DFT results

Compound & Symmetry & Method & Result & lab value \\
\hline
Bi$_{3}$DyCa$_{3}$ & #9 & r2SCAN+rVV10 shifted to the HSE06 gap & static refractive index n(0) 3.70; ion-clamped dielectric constant 13.7; refractive index at a wavelength of 589 nm 4.10; long-wavelength birefringence 0.090; birefringence at 589 nm 0.165; photon energy at which the direct absorption coefficient reaches 1 μm⁻¹ 1.13 eV & - \\
Tl3ScS3 & P21/m & r2SCAN+rVV10 shifted to the HSE06 gap & static refractive index n(0) 2.92; ion-clamped dielectric constant 8.55; refractive index at a wavelength of 589 nm 3.38; long-wavelength birefringence 0.106; birefringence at 589 nm 0.166; photon energy at which the direct absorption coefficient reaches 1 μm⁻¹ 2.43 eV & - \\
SrGe$_{2}$VO$_{7}$ & #5 & r2SCAN+U shifted to the HSE06 gap & static refractive index n(0) 1.93; ion-clamped dielectric constant 3.71; refractive index at a wavelength of 589 nm 1.98; long-wavelength birefringence 0.102; birefringence at 589 nm 0.122; Abbe number (ν$_{d}$) 23 & - \\
ZnNa$_{2}$Br$_{4}$ & #62 & r2SCAN+rVV10 shifted to the HSE06 gap & static refractive index n(0) 1.73; ion-clamped dielectric constant 2.99; refractive index at a wavelength of 589 nm 1.76; long-wavelength birefringence 0.020; birefringence at 589 nm 0.022; Abbe number (ν$_{d}$) 34 & - \\
Zn(IO$_{3}$)$_{2}$·2H$_{2}$O & #2 & r2SCAN+rVV10 shifted to the HSE06 gap & static refractive index n(0) 1.90; ion-clamped dielectric constant 3.60; refractive index at a wavelength of 589 nm 1.94; long-wavelength birefringence 0.198; birefringence at 589 nm 0.220; Abbe number (ν$_{d}$) 31 & - \\
Sr$_{2}$CaB$_{2}$O$_{6}$ & #12 & r2SCAN shifted to the HSE06 gap & static refractive index n(0) 1.71; ion-clamped dielectric constant 2.94; refractive index at a wavelength of 589 nm 1.73; long-wavelength birefringence 0.066; birefringence at 589 nm 0.069; Abbe number (ν$_{d}$) 62 & - \\
In$_{3}$Na$_{3}$GeO$_{8}$ & #166 & r2SCAN shifted to the HSE06 gap & static refractive index n(0) 1.81; ion-clamped dielectric constant 3.29; refractive index at a wavelength of 589 nm 1.85; long-wavelength birefringence 0.098; birefringence at 589 nm 0.106; Abbe number (ν$_{d}$) 33 & - \\
Na3P3O9·6H2O & P-1 & r2SCAN+rVV10 shifted to the HSE06 gap & static refractive index n(0) 1.47; ion-clamped dielectric constant 2.15; refractive index at a wavelength of 589 nm 1.47; long-wavelength birefringence 0.017; birefringence at 589 nm 0.017; Abbe number (ν$_{d}$) 85 & NaH2PO4(H2O) (Pna21): refractive index = 1.456; NaPO3(H2O)2 (triclinic): size of the birefringence = 0.009 (at 589 nm) \\
Cs2OsBrCl5 & I4mm & r2SCAN+rVV10 shifted to the HSE06 gap & static refractive index n(0) 1.94; ion-clamped dielectric constant 3.77; refractive index at a wavelength of 589 nm 1.99; long-wavelength birefringence 0.064; birefringence at 589 nm 0.365; photon energy at which the direct absorption coefficient reaches 1 μm⁻¹ 1.66 eV & - \\
GaNi$_{2}$AgF$_{8}$ & #65 & r2SCAN+U shifted to the HSE06 gap & static refractive index n(0) 1.56; ion-clamped dielectric constant 2.43; refractive index at a wavelength of 589 nm 1.57; long-wavelength birefringence 0.030; birefringence at 589 nm 0.035; Abbe number (ν$_{d}$) 44 & - \\
V$_{2}$PaLi$_{3}$S$_{6}$ & #12 & r2SCAN shifted to the HSE06 gap & static refractive index n(0) 2.61; ion-clamped dielectric constant 6.82; refractive index at a wavelength of 589 nm 2.93; long-wavelength birefringence 0.319; birefringence at 589 nm 0.540; photon energy at which the direct absorption coefficient reaches 1 μm⁻¹ 2.48 eV & - \\
GaBaRbF$_{6}$ & #163 & r2SCAN shifted to the HSE06 gap & static refractive index n(0) 1.45; ion-clamped dielectric constant 2.11; refractive index at a wavelength of 589 nm 1.46; long-wavelength birefringence 0.023; birefringence at 589 nm 0.023; Abbe number (ν$_{d}$) 97 & - \\
Cs3Ho2YS6 & C2/m & r2SCAN+rVV10 shifted to the HSE06 gap & static refractive index n(0) 2.17; ion-clamped dielectric constant 4.72; refractive index at a wavelength of 589 nm 2.27; long-wavelength birefringence 0.051; birefringence at 589 nm 0.064; Abbe number (ν$_{d}$) 16 & - \\
Sc$_{2}$O$_{2}$Se & #164 & r2SCAN shifted to the HSE06 gap & static refractive index n(0) 2.51; ion-clamped dielectric constant 6.28; refractive index at a wavelength of 589 nm 2.67; long-wavelength birefringence 0.073; birefringence at 589 nm 0.061; photon energy at which the direct absorption coefficient reaches 1 μm⁻¹ 3.00 eV & - \\
Mo$_{2}$RhCsO$_{8}$ & #12 & r2SCAN shifted to the HSE06 gap & static refractive index n(0) 2.01; ion-clamped dielectric constant 4.03; refractive index at a wavelength of 589 nm 2.09; long-wavelength birefringence 0.093; birefringence at 589 nm 0.153; Abbe number (ν$_{d}$) 14 & - \\
MnBaSiSe$_{4}$ & #11 & r2SCAN+rVV10 shifted to the HSE06 gap & static refractive index n(0) 2.46; ion-clamped dielectric constant 6.06; refractive index at a wavelength of 589 nm 2.62; long-wavelength birefringence 0.062; birefringence at 589 nm 0.054; photon energy at which the direct absorption coefficient reaches 1 μm⁻¹ 2.91 eV & - \\